| formula | symmetry | theory | absorption cross section per particle volume (C_abs/V) for a small sphere immersed in water, 400 to 700 nm [μm²/μm³] | absorption cross section per particle volume (C_abs/V) for a small sphere immersed in water, 700 to 1350 nm [μm²/μm³] |
|---|---|---|---|---|
| IrIn5 | I4/mcm | r2SCAN meta-GGA | 9.2 | 3.8 |
| La2MnCuAs2O2 | P-4m2 | r2SCAN meta-GGA | 6.7 | 5.2 |
| PbCl3 | Pmmn | r2SCAN+rVV10 | 27 | 0.64 |
| ordered Ba0.5Sr0.5F | R-3m | r2SCAN meta-GGA | 34 | 26 |
| Ba2Zn5Al3 | P-4m2 | r2SCAN meta-GGA | 17 | 5.7 |
| Ag2PTeSe4 | P1 | r2SCAN+rVV10 | 13 | 4.3 |
| Mg12In3Bi | P4/mmm | r2SCAN meta-GGA | 8.5 | 2.5 |
| ScMgAg3 | Cmcm | r2SCAN meta-GGA | 25 | 6.2 |